Calculated properties

## orthorhombic N16 Nb15 Os1 in Fmm2, no. 42, dilute Os dopant
r2SCAN meta-GGA results
dopant heat of solution ΔH$_{sol}$: 4.04 eV
dopant ΔH$_{sol}$ at saturation: 4.04 eV
change in supercell volume induced by a single dopant atom: 0.4 Å^3